## zinc-blende HgSe (F-43m)
r2SCAN+rVV10, with independent particles results
film k at 365 nm: 1.24
n (film, λ = 365 nm): 2.32

## Ta2GeSiAs2 (P-4m2, #115)
r2SCAN, with independent particles results
film k at 365 nm: 2.80
n (film, λ = 365 nm): 3.91

## Hf3ZnSi3 (hafnium zinc silicide) (C2/m, #12)
r2SCAN, with independent particles results
film k at 365 nm: 2.59
n (film, λ = 365 nm): 3.14

## MgHf2RhPd2Sb3 (P3m1)
r2SCAN with the gap of HSE06, with independent particles results
film k at 365 nm: 2.49
n (film, λ = 365 nm): 3.68

## wolframite-type manganese(II) molybdate
r2SCAN+U with the gap of HSE06, with independent particles results
film k at 365 nm: 0.92
n (film, λ = 365 nm): 2.81